DFT results

Pd3Au (space group I4/mmm, no. 139) was studied in r2SCAN + spin-orbit coupling, where its total spin magnetisation (μ₀M_spin) equals 0.13 T.
IrRhIn2 (space group Fm-3m, no. 225) was studied in PBEsol+SOC, where its formation energy per atom equals -0.2 eV per atom.
Sr2ZnSnS5 (space group Cmc21, no. 36) was studied in r2SCAN meta-GGA (remark: signs depend on the cell's orientation), where its frequency-doubling coefficient d33 equals -13.5 pm/V, its frequency-doubling coefficient d31 equals -9.96 pm/V and its frequency-doubling coefficient d32 equals 7.83 pm/V.
Within r2SCAN meta-GGA, Ag7Ni3 (space group C2/m) is found to have a mean radius of the first coordination shell around the nickel site of 2.655 Å.
Within PET-OMat-S (machine-learned potential), ScZrRuIr (space group Imm2, no. 44) is found to have a compression modulus of 169 GPa.
Within DFT (PBEsol), PdAuIn2 (space group P4/mmm, no. 123) (under 5 GPa) is found to have a lowest zone-center optical phonon frequency (negative if imaginary) of 68.50 cm^-1.
Within r2SCAN meta-GGA, SrCoRhGe2 (space group I-4m2, no. 119) is found to have an unscreened plasma frequency of 3.24 eV, an rms band velocity at the Fermi level of 5.14 ×10⁵ m/s, an electrical resistivity times electron MFP of 25.4 ×10⁻¹⁶ Ω m², a minimum plasma frequency of 2.83 eV, a ħω_p (max) of 3.92 eV and an electrical resistivity times electron mean free path (ρ·λ) for transport along the best axis of 20.1 ×10⁻¹⁶ Ω m².
Within r2SCAN meta-GGA, YRh2Sn (space group I4/mmm, no. 139) is found to have a modulus of rigidity of 59.1 GPa, a Young's modulus (Y) of 157 GPa, a Poisson's ratio of 0.32, a crystal density of 9.53 g/cm^3, a bulk modulus B of 149 GPa and an A_U of 0.53.
Within DFT (PBEsol), TiPtSi (space group P63mc) is found to have a formation energy per atom of -1.0 eV per atom.
Rb4Hg3Cl10 (space group I4/mmm) was studied in r2SCAN+rVV10, where its electron occupation of the 4p subshell per rubidium atom equals 6.0, its centre of gravity of the occupied Rb 4p states with respect to the top of the valence band equals -9.69 eV, its electron occupation of the 5d subshell per mercury atom equals 10, its centre of gravity of the occupied Hg 5d states with respect to the top of the valence band equals -5.90 eV, its electron occupation of the 3p subshell per chlorine atom equals 5.7 and its centre of gravity of the occupied Cl 3p states with respect to the top of the valence band equals -2.07 eV.
EuSn3I8 (space group R-3m, no. 166) was studied in r2SCAN+rVV10, where its net magnetic moment μ equals 0.6 Bohr magnetons per atom.
Within DFT (PBEsol), TiMo2SiN2 (space group P4mm, no. 99) is found to have a formation energy per atom of -0.4 eV per atom.
A native Zr interstitial (Zr_i) in SrZr(PO4)2 (space group P-1, no. 2) was studied in r2SCAN with HSE06 band edges, where its E(-1/-2) - E_VBM equals 6.04 eV and its E_CBM - E(-1/-2) equals 0.05 eV.
Free holes in 1T-PtS2 (space group P-3m1, no. 164) was studied in HSE06 + spin-orbit coupling, where its Seebeck coefficient α for a doping density of 1e+18/cm³ at 300 K equals 593 μV K⁻¹, its Seebeck coefficient α for a doping density of 1e+19/cm³ at 300 K equals 396 μV K⁻¹, its Seebeck coefficient α for a doping density of 1e+20/cm³ at 300 K equals 208 μV K⁻¹ and its Seebeck coefficient α for a doping density of 1e+21/cm³ at 300 K equals 55 μV K⁻¹.
Within r2SCAN meta-GGA, Ru2Pt (space group I4/mmm, no. 139) is found to have an unscreened plasma frequency of 7.72 eV, an rms band velocity at the Fermi level of 6.26 ×10⁵ m/s, an electrical resistivity times electron MFP of 5.47 ×10⁻¹⁶ Ω m², a minimum plasma frequency of 5.80 eV, a ħω_p (max) of 8.52 eV and an electrical resistivity times electron mean free path (ρ·λ) for transport along the best axis of 4.39 ×10⁻¹⁶ Ω m².
AgNi(SO4)2 (space group C2/m, no. 12) was studied in r2SCAN+U (remark: has imaginary modes; without LO-TO splitting), where its highest Γ-point phonon frequency equals 1210 cm^-1.
La2Ni4ZnSi3 (space group P-4m2) was studied in r2SCAN meta-GGA, where its electron occupation of the 3d subshell per zinc atom equals 9.9, its normalized first moment of the occupied Zn 3d projected density of states about E_F equals -7.49 eV, its electron occupation of the 3p subshell per silicon atom equals 3.1 and its normalized first moment of the occupied Si 3p projected density of states about E_F equals -3.10 eV.
Within r2SCAN meta-GGA, ZrPtAl5 (space group P4/mmm, no. 123) is found to have an unscreened Drude plasma energy of 4.90 eV, a lowest principal unscreened plasma frequency of 3.45 eV, an energy of the lowest plasmon mode of 16.91 eV, a total solar absorptance of an opaque surface of 42 %, a luminous transmittance of a 10 nm thick film of 27 % and a spectral extent of optical hyperbolicity of 0.00 eV.
Within r2SCAN meta-GGA, Mg6Pt5Ga (space group Immm, no. 71) is found to have a Re(ε) at 633 nm of -11 and an imaginary part of the dielectric constant at a wavelength of 633 nm of 15.
LaRuAs2 (space group I4/mmm, no. 139) was studied in r2SCAN meta-GGA, where its elastic stiffness C11 equals 185 GPa, its elastic stiffness C12 equals 49.7 GPa, its elastic stiffness C13 equals 66.6 GPa, its elastic stiffness C33 equals 147 GPa, its elastic stiffness C44 equals 55.8 GPa and its elastic stiffness C66 equals 62.5 GPa.
O on P's site in rock-salt LaP (space group Fm-3m) was studied in HSE06 hybrid DFT, where its E(+1/0) - E_VBM equals 0.13 eV and its donor ionization energy (+1/0) equals 0.00 eV.
Within r2SCAN meta-GGA, La4Zn3O9 (space group Pnma, no. 62) is found to have a compression modulus of 107 GPa.
Within r2SCAN meta-GGA, MoMnB2 (space group Amm2) is found to have an electronic density of states at the Fermi level N(E_F) of 0.22 per eV per atom.
CeMgNi2As2 (space group P-3m1, no. 164) was studied in r2SCAN meta-GGA, where its electron occupation of the 5d subshell per cerium atom equals 2.4, its electron occupation of the 4f subshell per cerium atom equals 1.2, its normalized first moment of the occupied Ce 4f projected density of states about E_F equals -0.43 eV, its electron occupation of the 3d subshell per nickel atom equals 9.0, its normalized first moment of the occupied Ni 3d projected density of states about E_F equals -1.78 eV and its electron occupation of the 4s subshell per arsenic atom equals 1.6.